First-principles data

1. Ca2LaNbO6 (space group R3), La on Ca's site, site 3a at 0 0 0: HSE06 (0/+) thermodynamic transition level above the valence band edge 4.49 eV, (0/+) thermodynamic transition level below the conduction band edge 0.83 eV
2. 2H-S<sub>2</sub>W, N atom occupying a S lattice site neighboring a Mo atom occupying a W lattice site (NS–MoW): HSE06 (-/0) thermodynamic transition level above the valence band edge 0.23 eV, (-/0) thermodynamic transition level below the conduction band edge 1.28 eV
3. monoclinic GeSSe (space group P2<sub>1</sub>/c), F atom occupying a Se lattice site (FSe): HSE06 (0/+) thermodynamic transition level above the valence band edge 1.30 eV, (0/+) thermodynamic transition level below the conduction band edge 1.31 eV, (-/0) thermodynamic transition level above the valence band edge 1.43 eV, (-/0) thermodynamic transition level below the conduction band edge 1.18 eV
4. rhombohedral MgO<sub>3</sub>Sn (space group R3c), missing O atom (VO): DD-RSH-CAM (remark: further charges may be stable) (+/2+) thermodynamic transition level above the valence band edge 3.70 eV, (+/2+) thermodynamic transition level below the conduction band edge 1.86 eV, (0/+) thermodynamic transition level above the valence band edge 3.95 eV, (0/+) thermodynamic transition level below the conduction band edge 1.61 eV
5. monoclinic HfO2 (space group P21/c), C on O's site next to Ta on Hf's site: HSE06 (remark: the host may rearrange around C_O–Ta_Hf(+5); C_O–Ta_Hf(+5) may not be converged) (4+/5+) thermodynamic transition level above the valence band edge 2.19 eV, (4+/5+) thermodynamic transition level below the conduction band edge 3.50 eV
6. PKU-5 (Al4B6O15), F on O's site, site 9b at 0.17 0.8 0.9: HSE06 (-/+) thermodynamic transition level above the valence band edge 4.93 eV, (-/+) thermodynamic transition level below the conduction band edge 2.83 eV
7. monoclinic Mg<sub>5</sub>O<sub>6</sub>Zn (space group C2/m), Li atom occupying a Mg lattice site (LiMg), site 4g at 0 0.33 0: r2SCAN with HSE06 band edges (remark: further charges may be stable) (-/0) thermodynamic transition level above the valence band edge 1.12 eV, (-/0) thermodynamic transition level below the conduction band edge 4.38 eV
8. wurtzite GaN (space group P63mc), Mg on Ga's site next to P on N's site: HSE06 (remark: Mg_Ga–P_N(+5) may not be converged; Mg_Ga–P_N can rearrange into a lower defect) (0/5+) thermodynamic transition level above the valence band edge 0.65 eV, (0/5+) thermodynamic transition level below the conduction band edge 2.55 eV
9. Al<sub>40</sub>O<sub>60</sub> glass, Ni atom occupying an Al site (NiAl), mean over sites: r²SCAN (remark: the same calculation in HSE06 failed its lab check; a learned potential made the glass) (0/+) thermodynamic transition level above the valence band edge 0.07 eV, (-/0) thermodynamic transition level above the valence band edge 1.24 eV, (2-/-) thermodynamic transition level above the valence band edge 4.32 eV
10. amorphous Si4O5N2, interstitial H, mean over sites: r²SCAN (remark: the same calculation in HSE06 failed its lab check in oxides; a learned potential made the glass) (0/+) thermodynamic transition level above the valence band edge 2.66 eV, (-/0) thermodynamic transition level above the valence band edge 1.85 eV, (-/+) thermodynamic transition level above the valence band edge 2.25 eV
11. pyrochlore La2Hf2O7 (space group Fd-3m), interstitial O: r2SCAN with HSE06 band edges (remark: further charges may be stable) (0/+) thermodynamic transition level above the valence band edge 1.01 eV, (0/+) thermodynamic transition level below the conduction band edge 4.97 eV, (2-/0) thermodynamic transition level above the valence band edge 1.50 eV, (2-/0) thermodynamic transition level below the conduction band edge 4.48 eV
12. Si<sub>42.86</sub>N<sub>57.14</sub> glass, Na interstitial (Na<sub>i</sub>), mean over sites: HSE06 (remark: this method failed its lab check in oxides; a learned potential made the glass; the carrier often lies away from the defect) (0/+) thermodynamic transition level above the valence band edge 2.84 eV, (0/+) thermodynamic transition level below the conduction band edge 1.37 eV